Zr6IrSn [Pm-3]
functional: r²SCAN
intensity reflection coefficient at 450 nm: 60 %
intensity reflection coefficient at 550 nm: 63 %
intensity reflection coefficient at 633 nm: 70 %
intensity reflection coefficient at 650 nm: 69 %

YbMnSi [Pnma]
functional: r²SCAN
intensity reflection coefficient at 450 nm: 49 %
intensity reflection coefficient at 550 nm: 46 %
intensity reflection coefficient at 633 nm: 50 %
intensity reflection coefficient at 650 nm: 50 %